PBE gives hexagonal NaBaPdH<sub>3</sub> in P6<sub>3</sub>/mmc a conventional cell volume of 199.1 Å³ and a number of formula units Z of 2. HSE06 gives monoclinic Co<sub>2</sub>Ru<sub>4</sub>Ni<sub>6</sub>Cu<sub>3</sub> in C2/m (remark: doubtful: the run may have ended in a false, metastable or unconverged electronic or spin state) a unit cell volume (30 atoms) of 368.2 Å³. PBEsol gives monoclinic La<sub>2</sub>Ag<sub>3</sub>Cu in Cm a unit cell volume of 267.2 Å³ and a number of atoms in the cell of 12. r²SCAN predicts that tetragonal Ce<sub>2</sub>MgCu<sub>2</sub> in P4/mbm has a unit cell volume of 234.0 Å³ and a number of atoms in the cell of 10.